DFT results

Compound	Symmetry	Theory	Isochoric specific heat at 298 K [J/(g K)]
barium bromate	C2/c, #15	r2SCAN	0.443
CaLaAsSe	R3m	r2SCAN+rVV10	0.288
C$_{4}$H$_{8}$CuF$_{2}$N$_{2}$O$_{2}$	P2$_{1}$/c, #14	r2SCAN+rVV10	0.964
calcium bismuth chromium oxide Ca$_{2}$BiCrO$_{6}$	Cmc2$_{1}$, #36	r2SCAN+U	0.451
MnGaTeO$_{6}$	C2/c, #15	r2SCAN+U	0.467
BaLaBiNiO$_{6}$	P1, #1	r2SCAN+U	0.328
CsOH·3H$_{2}$O	P2$_{1}$/c, #14	r2SCAN+rVV10	0.687
NbCoSn	F-43m	r2SCAN	0.255
YSiBO$_{5}$	P3$_{1}$, #144	r2SCAN	0.582